{"compound": "Pr3Si2O8Cl", "space_group": "C2/c", "method": "r2SCAN meta-GGA", "effective electron mass in the b direction [m₀]": 0.56, "effective electron mass at 8° to the a* axis [m₀]": 1.4, "electron m* at 8° relative to the c axis [m₀]": 2.6}
{"compound": "As5 O9 Rb3", "space_group": "P31m, trigonal", "method": "r2SCAN meta-GGA", "effective mass of conduction electrons within the a–b plane [m₀]": 0.51, "effective mass of electrons along the crystallographic c axis [m₀]": 1.5}
{"compound": "C12H13NO3", "space_group": "P21", "method": "r²SCAN+rVV10", "effective electron mass in the b direction [m₀]": 4.0}
{"compound": "Cs1 K1 Pt1 Se2", "space_group": "Imm2, orthorhombic", "method": "r²SCAN+rVV10", "electron effective mass along the a axis [m₀]": 0.43, "effective electron mass in the b direction [m₀]": 0.73, "effective mass of electrons along the crystallographic c axis [m₀]": 5.8}
{"compound": "F10 Mg3 Sr2", "space_group": "C2/m, monoclinic", "method": "r2SCAN meta-GGA", "effective electron mass in the b direction [m₀]": 0.50, "electron mass 28° off the ab-plane normal [m₀]": 0.51, "electron effective mass along an axis tilted 9 degrees from [10−1] [m₀]": 0.56}
{"compound": "As2 Cs1 Li1 Si1", "space_group": "Cmme, orthorhombic", "method": "r²SCAN+rVV10", "effective mass of electrons along the crystallographic c axis [m₀]": 0.39, "electron effective mass along the a axis [m₀]": 0.54, "effective electron mass in the b direction [m₀]": 0.87}
{"compound": "Sr2LaBiO6", "space_group": "P21/c", "method": "r2SCAN meta-GGA", "electron mass 11° off the ab-plane normal [m₀]": 0.56, "effective electron mass in the b direction [m₀]": 0.66, "conduction-band effective mass at 11° from the a axis [m₀]": 0.75}
{"compound": "Na3GaRh2O6", "space_group": "C2/m", "method": "r2SCAN meta-GGA", "electron m* at 2° relative to the c axis [m₀]": 2.0, "effective electron mass in the b direction [m₀]": 2.2, "effective electron mass at 2° to the a* axis [m₀]": 2.8}
{"compound": "Cu1 F6 In1 Tl1", "space_group": "Imma, orthorhombic", "method": "r2SCAN meta-GGA", "effective mass of electrons along the crystallographic c axis [m₀]": 2.8, "electron effective mass along the a axis [m₀]": 3.1, "effective electron mass in the b direction [m₀]": 4.0}
{"compound": "Bi1 Fe1 La1 O6 Zn1", "space_group": "Pc, monoclinic", "method": "r²SCAN+U", "effective electron mass in the b direction [m₀]": 1.7, "m_e* (⊥ bc) [m₀]": 2.7, "effective mass of electrons along the crystallographic c axis [m₀]": 3.9}
{"compound": "Br4 Fe1 Li1", "space_group": "I-4, tetragonal", "method": "r²SCAN+U+rVV10", "effective mass of conduction electrons within the a–b plane [m₀]": 43, "effective mass of electrons along the crystallographic c axis [m₀]": 17}
{"compound": "Cl6 Ni1 U1", "space_group": "C2/m, monoclinic", "method": "r²SCAN+U+rVV10", "electron mass 15° off the ab-plane normal [m₀]": 7.8, "effective electron mass in the b direction [m₀]": 12, "conduction-band effective mass at 15° from the a axis [m₀]": 18}
{"compound": "Cu1 H1 Li1 O5 S1", "space_group": "P2_1/m, monoclinic", "method": "r2SCAN meta-GGA", "effective electron mass in the b direction [m₀]": 7.5, "electron effective mass along the a axis [m₀]": 33}
{"compound": "Cd1 Cl6 K1 La1", "space_group": "P-31c, trigonal", "method": "r²SCAN+rVV10", "effective mass of conduction electrons within the a–b plane [m₀]": 1.6, "effective mass of electrons along the crystallographic c axis [m₀]": 7.4}
{"compound": "Rb2PdI3Br", "space_group": "Amm2", "method": "r²SCAN+rVV10", "effective electron mass in the b direction [m₀]": 0.42, "effective mass of electrons along the crystallographic c axis [m₀]": 0.52, "electron effective mass along the a axis [m₀]": 6.0}
{"compound": "Bi1 K4 S8 Sm3", "space_group": "R-3m, rhombohedral", "method": "r²SCAN+rVV10", "effective mass of conduction electrons within the a–b plane [m₀]": 0.64, "effective mass of electrons along the crystallographic c axis [m₀]": 0.80}